Formula; Symmetry; Method; Remark; Net moment [μB/formula unit]
tricalcium divanadate; R3̄m; r2SCAN; -; 0.00
Hf₄V₂CN; P3̄m1; r2SCAN; another spin order may be lower; 3.78
magnesium tetrahydridoborate; P4₂nm; r2SCAN+rVV10; -; 0.00
HfTaTl₅Te; P4/nmm; r2SCAN+rVV10; -; 0.00
Pb₃BiTe₄; Pm3̄m; r2SCAN+rVV10; the magnetic order is undecided; 0.00
sodium cerate; C2/c; r2SCAN; -; 0.00
LiSi₂P₃; Imm2; r2SCAN; -; 0.00
HoZnAsO; R3̄m; HSE06; 4f moments left out; 0.00
Ba₄Bi₃; I4̄3d; PBE; -; 0.00
(H₃O)LiSO₄; Pna2₁; r2SCAN; -; 0.00
NaAgMnTe2; Fdd2; r2SCAN; -; 0.00
Li₂PtN; P6/mmm; r2SCAN+rVV10; -; 0.00